[DFT (PBE)] rocksalt zirconium nitride: unit cell volume (8 atoms) = 97.57 Å³, volume per atom = 12.20 Å³
[r2SCAN+SOC] BiCa2Cu2Sb [No. 115]: unit cell volume (Z = 2) = 283.5 Å³, volume per atom = 23.62 Å³
[r2SCAN+rVV10] CdTe (cadmium telluride) [No. 166]: cell volume (hexagonal axes) = 442.2 Å³, number of formula units Z = 6
[HISS] BiInSb2Se6 [No. 44]: conventional cell volume (20 atoms) = 527.1 Å³
[r2SCAN+rVV10] K2TlAsS3 [Cm]: unit cell volume (14 atoms) = 379.0 Å³, volume per atom = 27.07 Å³
[PET-OMat-S (machine-learned potential)] VNiSi3 [Cmmm] (remark: doubtful: it relaxed to a cell whose proportions differ from the given one's by over 8%): volume of the unit cell (20 atoms) = 278.8 Å³
[DFT (PBEsol)] AlAs3Ga5N3 [No. 156]: volume of the unit cell = 197.2 Å³, number of atoms in the cell = 12
[PET-OMat-S+D3(BJ) (machine-learned potential)] InP (indium phosphide): unit cell volume = 204.6 Å³, number of atoms in the cell = 8, volume per atom = 25.57 Å³
[BLYP] NbIr2 [I4/mmm]: conventional cell volume = 101.2 Å³, number of atoms in the cell = 6
[DFT (r2SCAN)] Rh3Sc2Si5 [No. 15]: volume of the unit cell (Z = 4) = 615.2 Å³
[DFT (r2SCAN)] LaPdCu [C2/m]: cell volume V = 251.6 Å³, number of atoms in the cell = 12
[DFT (r2SCAN)] Co3FeLa4Si4 [No. 111]: unit cell volume (12 atoms) = 241.3 Å³
[PET-OMat-S (machine-learned potential)] Fe2GaNi12Sn [No. 139]: unit-cell volume (32 atoms) = 371.2 Å³
[r2SCAN+rVV10] Bi2Te2BrCl [P3m1]: cell volume (6 atoms) = 204.4 Å³
[DFT (PBE)] Cs6OCl4 [R-3c]: cell volume (hexagonal axes, 66 atoms) = 2706 Å³, volume per atom = 41.01 Å³
[DFT (PBEsol)] CoGe2Ni3Si2Y2 [No. 24]: volume of the conventional unit cell (Z = 4) = 594.0 Å³, volume per atom = 14.85 Å³
[DFT (PBEsol)] InGa2PSb2 [I-4m2]: volume of the unit cell (Z = 2) = 328.4 Å³, volume per atom = 27.37 Å³
[r2SCAN+rVV10] CCa2I2N2 [No. 12]: unit cell volume (14 atoms) = 354.6 Å³
[SevenNet-0+D3(BJ) (machine-learned potential)] CdHg6PbSe8 [No. 6]: volume of the conventional unit cell = 487.5 Å³, number of atoms in the cell = 16
[DFT (r2SCAN)] AsGa2InP2 [No. 119]: volume of the unit cell (Z = 2) = 273.8 Å³
[r2SCAN+rVV10] P2Se7 [No. 2]: volume of the conventional unit cell = 489.4 Å³, number of atoms in the cell = 18
[PET-OMat-S+D3(BJ) (machine-learned potential)] rutile SnO2 [P42/mnm]: cell volume V (Z = 2) = 74.52 Å³, volume per atom = 12.42 Å³
[r2SCAN+rVV10] Si2Se [Imma]: conventional cell volume (Z = 4) = 274.2 Å³
[hybrid DFT (HSE06)] Mg2S3Se2Sn3 [No. 166]: unit cell volume (hexagonal axes) = 691.9 Å³, number of formula units Z = 3
[hybrid DFT (HSE06)] Cd2La [No. 227]: volume of the unit cell = 634.3 Å³, number of formula units Z = 8
[SevenNet-0 (machine-learned potential)] ScFe2In [Fm-3m]: volume of the unit cell (16 atoms) = 249.0 Å³
[r2SCANh] O5Sr3Ti [No. 130]: unit cell volume = 576.0 Å³, number of atoms in the cell = 36
[DFT (PBEsol)] Co3Fe2NiPt2 [No. 119]: unit-cell volume = 191.0 Å³, number of formula units Z = 2
[r2SCAN+rVV10] Bi2O4Si [No. 68]: unit-cell volume (Z = 4) = 441.6 Å³
[DFT (PBE)] Cd2SSe [Pm]: unit-cell volume = 445.3 Å³, number of formula units Z = 4
[DFT (PBEsol)] LaPt5Ge3 [Cmc21]: volume of the unit cell (Z = 4) = 651.6 Å³
[EAM (force field)] Ti7W5 [No. 65]: conventional cell volume = 403.2 Å³, number of atoms in the cell = 24